First-principles data

Q: What does PBEsol+DMFT give for a neutral silicon-site vacancy (next to 1 Ge, 5 Mo and 3 Ti) in Ti5Mo5Ge3Si3 in Cm, #8 (32-atom simulation cell)?
A: The highest long-lived on-site d-electron moment in the paramagnetic (PM) phase is 0.129 μ_B and the largest instantaneous d-shell magnetic moment is 1.783 μ_B.